Q: What does r²SCAN+U give for AlBFe2O5 (Pbam) (remark: without scattering by spins)?
A: The κph,a (600 K, r2SCAN+U BTE) is 3.40 W/(m K), the lattice thermal conductivity along the b axis at 600 K (BTE, r2SCAN+U) is 3.52 W/(m K), the κph ∥ c (600 K, BTE, r2SCAN with Hubbard U) is 7.07 W/(m K), the largest eigenvalue of κ_lat (r2SCAN+U, phonon BTE, T = 600 K) is 7.07 W/(m K) and the κl,avg (600 K, isotopically pure, BTE, r²SCAN+U) is 4.77 W/(m K).